{"formula": "La2MnVO6", "sg": "P21/c", "xc": "r²SCAN", "ρ [g/cm³]": 6.46, "E_hull (compound itself excluded from the hull) [meV per atom]": 18, "cohesive energy (E_coh) [eV atom⁻¹]": 6.41}
{"formula": "Ba3SrNb2O9", "sg": "P-3m1", "xc": "r²SCAN+rVV10", "ρ [g/cm³]": 5.95, "E_hull (compound itself excluded from the hull) [meV per atom]": -18, "cohesive energy (E_coh) [eV atom⁻¹]": 6.43}